DFT results

compound  symmetry  functional  result
orthorhombic FePtCu  Imm2, no. 44  MACE-MPA-0 (machine-learned potential)  volume of the conventional unit cell (Z = 2) 80.50 Å³
rhombohedral ZnO  R3m, no. 160  optB86b-vdW  volume of the conventional unit cell (hexagonal axes, 24 atoms) 289.8 Å³
monoclinic GaSbSe3  Cc, no. 9  DFT-PBE  volume of the conventional unit cell (20 atoms) 586.9 Å³
monoclinic ordered SrTe0.8Se0.2  C2/m, no. 12  DFT-r2SCAN  volume of the conventional unit cell 727.4 Å³; number of atoms in the cell 20